{"compound": "Lu2IrCo", "space_group": "P4/mmm", "method": "PBEsol+DMFT", "electronic heat capacity coefficient [mJ/(mol K²)]": 10.648}